Simulation summary

r²SCAN predicts that the (001) face of orthorhombic perovskite SrRuO<sub>3</sub> (terminated by 2 O over O) has an O surface-atom displacement along the outward normal, referenced to the slab center of -0.19 angstrom.